With r2SCAN+rVV10, we obtain for C8H28Cu2N12O6S6 [P-1, triclinic] a distance to the convex hull of 53 meV atom⁻¹, a cohesive energy per atom of 4.13 eV atom⁻¹ and a density of 1.88 g cm⁻³.

With r2SCAN+rVV10, we obtain for NaCsSiS3 [P-1, triclinic] a distance to the convex hull of 13 meV atom⁻¹, a cohesive energy per atom of 3.92 eV atom⁻¹ and a density of 2.84 g cm⁻³.